Calculated properties

r2SCAN gives K2TaF7 in P21/c a nearest neighbours (Ta–F) of 1.94 Å and a nearest neighbours (K–F) of 2.63 Å.

r2SCAN+rVV10 predicts that the (100) bismuth-II surface (Bi termination above Bi) has a surface energy of 0.46 J/m². As measured, Bi (phase not stated) has a mean surface energy of 0.55 J/m² (523 K, approximate value).

r2SCAN+rVV10 gives Cu2HgSnTe2Se2 in Fmm2 a states at Fermi level with spin-orbit coupling of 0.03 per eV per atom.

r2SCAN+rVV10 gives Au4MoTe4 in P1 a formation energy of -0.06 eV per atom.

r2SCAN gives ScHfZrCu in P4mm a resistivity times mean free path along worst axis of 20.8 ×10⁻¹⁶ Ω m².

mTASK predicts that Al₄PAs₂Sb in I-4 has a theoretical smallest direct gap of 2.335 eV.

r2SCAN+rVV10 gives monoclinic magnesium tungstate (11-1) with a cubic lanthanum monotelluride (100) overlayer a shortest distance across of 2.28 Å and an interface dipole of -1.46 eV.

r2SCAN gives BaPtO3 in C2/m an energy above hull of 24 meV/atom, a cohesive energy of 4.96 eV/atom, a density of 8.20 g/cm³ and a formation energy with spin-orbit coupling of -1.729 eV/atom.

r2SCAN+rVV10 gives CaEuH2I2 in P4mm a volume of 24.2 Å³ per atom.

r2SCAN+D3(BJ) gives Ga₄SeS₃ in Cm a volume of 22.4 Å³ per atom.

r2SCAN predicts that Cs₂HfF₄I₂ in I4/mmm has a shear modulus (Hill average) of 3.91 GPa, a Young's modulus (Hill average) of 10.55 GPa and a Poisson's ratio (Hill average) of 0.348.

r2SCAN predicts that Sr₆SnO₈ in Fm-3m (600 K) has a cubic forces at classical thermal displacements percent of harmonic of 25, a four phonon percent of heat carrying phonons scattering of 11 and a tunnelling percent of conductivity of 16.

r2SCAN predicts that Sc₅Sn₃ in P6₃/mcm has a field gradient Vzz (Sn) of 12.0 ×10²¹ V/m² and a field gradient's asymmetry (Sn) of 0.21.

r2SCAN+rVV10 gives hexagonal NbAu₂ (10-10) with a monoclinic niobium diantimonide (10-1) overlayer a work of separation of 2.71 J/m², a shortest distance across of 2.71 Å and a contact potential of 0.81 eV.

r2SCAN gives HfTaInAl in P4mm a volume of 18.9 Å³ per atom.

PET-OMAD-S+D3(BJ) (machine-learned potential) gives As₄S₃O in P1 (-3% biaxial strain parallel to (001)) a volume of 18.6 Å³ per atom.

MACE-MPA-0 (machine-learned potential) gives full-Heusler Co₂FeSi (uniaxial strain ∥ [001]: -2.4%) a lowest optical phonon at the zone centre (negative if imaginary) of 199.4 cm⁻¹.

r2SCAN+U+rVV10 predicts that CsSrFe₂Br₈ in P-1 has an energy above hull of 96 meV/atom and a density of 3.68 g/cm³.

r2SCAN gives amorphous Co₇₃B₁₆Hf₆Si₅ (remark: a learned potential made the glass) a density of 8.96 g/cm³.

r2SCAN+rVV10 shifted to the HSE06 gap predicts that C₁₆H₇CuN₉ in P-1 has a theoretical onset above band gap of 0.01 eV, an onset of direct absorption at 10 per μm of 4.69 eV, a direct absorption at 589 nm of 0.00 per μm and an efficiency of an ideal solar cell 0.5 μm thick by direct absorption of 7.1 %.

r2SCAN with HSE06 band edges gives interstitial H in CaAl2O4 in P21/m (in the growth that favours it most) a formation energy with Fermi level at valence band top (charge +1) of -1.52 eV, a formation energy with Fermi level at valence band top (charge 0) of 3.12 eV and a formation energy with Fermi level at valence band top (charge -1) of 6.31 eV.

r2SCAN+rVV10 gives TlScIn₂Cl₆ in R-3 a formation energy of -1.65 eV per atom.

r2SCAN gives Ba₃Bi₂CdO₉ in P-3m1 a permittivity at 633 nm (ε1) of 4.7 and a permittivity at 633 nm (ε2) of 1.9.

r2SCAN gives SrAg₃Ga in I4mm a mean Bader charge (Sr) of 1.43 e, a mean Bader charge (Ag) of -0.46 e and a mean Bader charge (Ga) of -0.05 e.